silver aluminum telluride [#115] was studied in r²SCAN, where its lowest optical phonon frequency at Γ (imaginary shown as negative) equals 42.51 cm-1, its κl,avg (300 K) equals 2.794 W/(m K), its in-plane (⊥ c) lattice thermal conductivity at room temperature equals 3.108 W/(m K), its phonon thermal conductivity along the c-axis at room temperature equals 2.165 W/(m K) and its average κL at room temperature (isotopically pure) equals 2.814 W/(m K). KIrS₂ [#160] (+3% strain along the [0001] axis, no transverse cell relaxation) was studied in PBEsol, where its lowest optical phonon frequency at Γ (imaginary shown as negative) equals 93.61 cm-1.